Calculated properties

formula & symmetry & method & result \\
\hline
tetragonal Y$_5$Ni$_2$Bi & I4/mcm, #140 & DFT (r2SCAN) & conventional cell volume (Z = 4) 801.0 Å³ \\
orthorhombic cobalt ditelluride & Pnnm, #58 & PET-MAD-S 1.6 (machine-learned potential) & cell volume V (Z = 2) 131.0 Å³ \\
Hf2ZrS4Te2 & P3m1 & r²SCAN+D3(BJ) & cell volume 225.8 Å³; number of formula units Z 1 \\
LuBi2O4Cl & P4/mmm & DFT (r2SCAN) & volume of the conventional unit cell 131.3 Å³; number of atoms in the cell 8 \\
cubic Mn$_2$Fe$_{21}$B$_6$ & Fm$\bar{3}$m, #225 & DFT (r2SCAN) & cell volume V 1217 Å³; number of formula units Z 4 \\
orthorhombic Ni$_2$Ga$_2$O$_5$ & I2$_1$2$_1$2$_1$, #24 & r²SCAN+U & volume of the conventional unit cell 1428 Å³; number of atoms in the cell 144 \\
CoPt2Si3 & P21/m & DFT (r2SCAN) & cell volume 160.4 Å³; number of atoms in the cell 12 \\
trigonal Tl$_2$B$_3$N$_3$S & P321, #150 & r²SCAN+rVV10 & unit cell volume 163.3 Å³; number of formula units Z 1 \\
monoclinic LuScCCl$_2$ & P2/m, #10 & HSE06+D3(BJ) & unit cell volume 185.1 Å³; number of atoms in the cell 10 \\
rhombohedral VNbC$_2$ & R$\bar{3}$m, #166 & PET-OMat-S (machine-learned potential) & unit-cell volume (hexagonal axes, 12 atoms) 123.0 Å³; volume per atom 10.25 Å³ \\
triclinic ferrous titanate & P$\bar{1}$, #2 & r²SCAN+U & cell volume V (Z = 2) 106.2 Å³; volume per atom 10.62 Å³ \\
orthorhombic TlInSb$_2$O$_8$ & Imm2, #44 & r²SCAN+rVV10 & conventional cell volume 300.5 Å³; number of formula units Z 2; volume per atom 12.52 Å³ \\
tetragonal ordered In$_{0.8}$Al$_{0.2}$As & I$\bar{4}$m2, #119 & MACE-MPA-0+D3(BJ) (machine-learned potential) & cell volume (20 atoms) 547.6 Å³ \\
monoclinic Sn$_2$VI$_6$ & C2/m, #12 & r²SCAN+U+rVV10 & volume of the conventional unit cell (18 atoms) 691.4 Å³; volume per atom 38.41 Å³ \\
hexagonal ZrCuSn & P$\bar{6}$m2, #187 & PET-OMat-S (machine-learned potential) & cell volume 114.5 Å³; number of atoms in the cell 6 \\
orthorhombic Ga$_3$Al$_4$Sb$_7$ & Imm2, #44 & DFT (r2SCAN) & unit-cell volume 817.3 Å³; number of formula units Z 2 \\
trigonal InGa$_3$Al$_2$Sb$_6$ & P3m1, #156 & DFT (PBEsol) & cell volume (Z = 1) 357.3 Å³ \\
trigonal Li$_8$Fe$_2$Pd$_9$ & P$\bar{3}$m1, #164 & DFT (r2SCAN) & unit cell volume (Z = 1) 260.5 Å³ \\
La3ScO & Pm-3m & DFT (r2SCAN) & unit-cell volume 134.7 Å³; number of atoms in the cell 5; volume per atom 26.94 Å³ \\
Ge34Sb5 & P-1 & r²SCAN+rVV10 & unit cell volume 1875 Å³; number of atoms in the cell 78 \\
tetragonal ZrCuSi & I4/mmm, #139 & DFT (r2SCAN) & cell volume V (12 atoms) 187.1 Å³; volume per atom 15.59 Å³ \\
β-K2SO4-type dibarium silicate & - & MACE-MPA-0 (machine-learned potential) & unit-cell volume 466.7 Å³; number of atoms in the cell 28 \\
Ga3AlAs2Sb2 & R3m & DFT (r2SCAN) & conventional cell volume (hexagonal axes, 24 atoms) 622.3 Å³; volume per atom 25.93 Å³ \\
Mn6NiZnSn & Imm2 & DFT (r2SCAN) & unit cell volume 263.2 Å³; number of formula units Z 2 \\